Calculated properties

At the r²SCAN level, Si3O4Br2Cl2 in I41 shows a unit cell volume of 1283 Å³ and a number of formula units Z of 4.
At the GFN1-xTB (tight binding) level, PbSi7C8 in P3m1 shows a volume of the unit cell (Z = 1) of 191.2 Å³ and a volume per atom of 11.95 Å³.
According to r²SCAN, Ni3IrGa4 in #139 has a volume of the conventional unit cell of 200.5 Å³ and a number of atoms in the cell of 16.
According to r²SCAN+D3(BJ), CuC4N3 in #46 (remark: doubtful: it relaxed to a cell whose proportions differ from the given one's by over 8%) has a cell volume (32 atoms) of 430.5 Å³ and a volume per atom of 13.45 Å³.
According to r²SCAN, SrMoO3 in Imma has a volume of the unit cell of 252.8 Å³ and a number of atoms in the cell of 20.
At the r²SCAN+rVV10 level, Sc4Sb2S9 in #12 shows a unit cell volume of 689.7 Å³, a number of formula units Z of 2 and a volume per atom of 22.99 Å³.
At the PET-OMat-S (machine-learned potential) level, Ba4PbO5 in I4 shows a unit cell volume (20 atoms) of 430.3 Å³ and a volume per atom of 21.51 Å³.
According to r²SCAN, TiW2Os3N2 in #164 has a unit cell volume of 97.44 Å³ and a number of formula units Z of 1.
At the r²SCAN level, Ti3VGa2C2 in #156 shows a volume of the unit cell (Z = 1) of 104.8 Å³ and a volume per atom of 13.10 Å³.
According to MACE-MPA-0 (machine-learned potential), Ag2ZnSnO4 in #164 has a unit cell volume of 116.2 Å³ and a number of atoms in the cell of 8.
According to PET-OMat-S (machine-learned potential), Ir2Cu in #123 has a unit-cell volume of 46.37 Å³ and a number of formula units Z of 1.
At the r²SCAN level, CoNiPt2 in #123 shows a unit-cell volume (Z = 1) of 52.88 Å³.
According to r²SCAN, ScAg2Sn in P3m1 has a cell volume V (Z = 20) of 1638 Å³.
According to RPBE, Cd4Mg3ZnTe8 in #119 has a unit cell volume (32 atoms) of 1168 Å³.
At the HSE level, germanium dioxide (GeO2) in #61 shows a conventional cell volume of 231.1 Å³ and a number of atoms in the cell of 24.
At the r²SCAN level, W5N6 in #193 shows a volume of the conventional unit cell of 231.2 Å³ and a number of atoms in the cell of 22.
According to r²SCAN+rVV10, K4PaPu3S8 in #166 has a volume of the unit cell (hexagonal axes, Z = 3) of 1289 Å³.
At the B3LYP level, NaSc(SeO3)2 in #62 shows a volume of the conventional unit cell of 602.0 Å³ and a number of formula units Z of 4.
According to MEAM (force field), PdNi2 in Immm has a volume of the conventional unit cell (6 atoms) of 74.54 Å³.
According to GGA-PBEsol, Ba3NiRu2Ir3Sb5As in P1 has a unit cell volume of 350.6 Å³ and a number of formula units Z of 1.
According to r²SCAN+rVV10, Tc2O5F4 in P-1 has a volume of the conventional unit cell of 137.3 Å³ and a number of formula units Z of 1.
According to GGA-PBE, Al2NP in #166 has a volume of the unit cell (hexagonal axes) of 145.3 Å³ and a number of formula units Z of 3.
According to PET-OMat-S (machine-learned potential), Zr3TiCo4Sb4 in #215 has a volume of the conventional unit cell of 221.7 Å³ and a number of atoms in the cell of 12.
According to r²SCAN, KNaHgTe2 in P2/m has a unit cell volume of 348.0 Å³ and a number of formula units Z of 2.
According to r²SCAN, Na4Sc3CrSe8 in #166 has a conventional cell volume (hexagonal axes, 48 atoms) of 1077 Å³.
According to r²SCAN, LiRu4ZnP4 in #65 has a cell volume V (20 atoms) of 290.2 Å³.
According to MS2, C15 ZrFe2 in #227 has a cell volume of 339.8 Å³, a number of formula units Z of 8 and a volume per atom of 14.16 Å³.
According to PET-OMAD-S (machine-learned potential), AlBP2 in #156 has a unit cell volume of 62.90 Å³ and a number of formula units Z of 1.
At the PET-OMat-S (machine-learned potential) level, Ag9InSn2 in #187 shows a volume of the conventional unit cell (Z = 1) of 237.8 Å³.
At the MACE-MPA-0 (machine-learned potential) level, As in Pm-3m shows a unit cell volume of 20.23 Å³ and a number of atoms in the cell of 1.
According to GGA-PBEsol, Al3PAs2 in #9 has a cell volume V of 529.4 Å³, a number of formula units Z of 4 and a volume per atom of 22.06 Å³.
At the r²SCAN+rVV10 level, chalcopyrite lithium gallium telluride in #122 shows a cell volume (Z = 4) of 471.7 Å³.